Calculated properties

Task: estimate the PBEsol result for Ru3Y2Si [R-3m].
Answer: cell volume (hexagonal axes) 303.3 Å³, number of atoms in the cell 18 and volume per atom 16.85 Å³

Q: What does r2SCAN+rVV10 give for cryolite-type sodium hexafluoroyttrate?
A: The cell volume (20 atoms) is 275.0 Å³.

Q: What does PBE give for epsilon-gallium selenide?
A: The cell volume (8 atoms) is 230.2 Å³.

Q: What does r2SCAN give for BaGaH5 [P21]?
A: The cell volume is 196.3 Å³ and the number of formula units Z is 2.

Task: estimate the HSE06 result for SrLaGaO4 [Cmcm].
Answer: cell volume (28 atoms) 371.6 Å³

Q: What does HSE12 give for Pd4W3HfSi4 [Pm]?
A: The cell volume is 175.4 Å³ and the number of atoms in the cell is 12.

Q: What does r2SCAN+D3(BJ) give for Hg3S2Se [C2]?
A: The cell volume is 298.6 Å³, the number of atoms in the cell is 12 and the volume per atom is 24.89 Å³.

Task: estimate the LDA result for Al3RuZr2 [R-3m].
Answer: cell volume (hexagonal axes, 18 atoms) 294.9 Å³ and volume per atom 16.38 Å³

Task: estimate the r2SCAN result for Ca2AgSi [P21/m].
Answer: cell volume 204.6 Å³ and number of atoms in the cell 8

Q: What does PBEsol give for InKTe2 [I4/mcm]?
A: The cell volume (Z = 4) is 533.2 Å³.

Q: What does r2SCAN give for CoTi2 [Fd-3m]?
A: The cell volume (Z = 32) is 1402 Å³ and the volume per atom is 14.60 Å³.

Task: estimate the MACE-MPA-0 (machine-learned potential) result for SbGaP2 [P3m1].
Answer: cell volume 210.8 Å³, number of atoms in the cell 8 and volume per atom 26.36 Å³

Q: What does r2SCAN+rVV10 give for BiTl [Pmma]?
A: The cell volume is 125.9 Å³ and the number of formula units Z is 2.

Q: What does BLYP give for wulfenite (lead molybdate) [I41/a]?
A: The cell volume is 389.5 Å³ and the number of atoms in the cell is 24.

Task: estimate the HISS result for Zn2AgCu [Fm-3m].
Answer: cell volume (16 atoms) 231.1 Å³

Task: estimate the LDA result for B3 aluminum arsenide.
Answer: cell volume (Z = 4) 178.6 Å³